With DFT (PBEsol), we obtain for hexagonal TiNi2Al [#194] a min. optical phonon freq. at Γ (imag. as negative) of 107.9 cm-1, a phonon-limited basal-plane resistivity at 300 K of 22.82 micro-ohm cm, a phonon-limited electrical resistivity ρ_c at 300 K of 26.98 micro-ohm cm, an electron-phonon coupling constant λ of 0.365 and a mean free path of electrons at 300 K of 4.683 nm. With PET-OMat-S (machine-learned potential), we obtain for YScIn2N4 [P4/mmm] a min. optical phonon freq. at Γ (imag. as negative) of -111.3 cm-1.